Calculated properties

## orthorhombic ordered Hf0.25Ti0.75O2 (C222)
PBEsol results
unit cell volume: 287.0 Å³
number of atoms in the cell: 24
volume per atom: 11.96 Å³

## monoclinic platinum tin selenide (Pt2SnSe6) (C2/m)
r2SCAN+rVV10 results
unit cell volume (Z = 2): 422.5 Å³

## orthorhombic strontium nickel oxide (SrNiO2) (Cmcm)
r²SCAN results
volume of the conventional unit cell: 220.8 Å³
number of atoms in the cell: 16

## tetragonal intermetallic TaTiW4Mo2 (P-4m2)
PBEsol results
cell volume V: 125.6 Å³
number of formula units Z: 1

## orthorhombic NaOH (caustic soda) (Cmc21)
r2SCAN+rVV10 results
unit cell volume (12 atoms): 114.8 Å³
volume per atom: 9.570 Å³

## CaFeTe2 (R-3m)
r²SCAN results
unit cell volume (hexagonal axes): 329.0 Å³
number of formula units Z: 3

## trigonal Li4SeS3 (P3m1)
r2SCAN+rVV10 results
volume of the unit cell: 135.1 Å³
number of formula units Z: 1

## orthorhombic PbVCSn (Pmm2)
PET-MAD-S 1.6 (machine-learned potential) results
cell volume V (4 atoms): 92.29 Å³

## MoSi2-type Hf2Cu
PBEsol results
cell volume: 108.1 Å³
number of atoms in the cell: 6
volume per atom: 18.01 Å³

## orthorhombic La3AsN (Cmcm)
r²SCAN results
unit cell volume (20 atoms): 503.0 Å³

## monoclinic Ba32Y15AgO48F16 (Cm)
r²SCAN results
unit cell volume: 4162 Å³
number of atoms in the cell: 224

## Ca2LaNbO6 (Fm-3m)
PBEsol results
unit cell volume (Z = 4): 616.9 Å³

## orthorhombic AgCuAs2Se4 (Fmm2)
r2SCAN+rVV10 results
cell volume (Z = 4): 659.5 Å³

## KAg2Br4 (C2/c)
r2SCAN+rVV10 results
volume of the conventional unit cell (Z = 4): 823.8 Å³
volume per atom: 29.42 Å³

## cubic lead silicide (Pb2Si) (Fm-3m)
PBEsol results
cell volume: 342.7 Å³
number of formula units Z: 4

## orthorhombic tin silicide (SnSi11) (Pmm2)
r²SCAN results
unit cell volume: 253.7 Å³
number of atoms in the cell: 12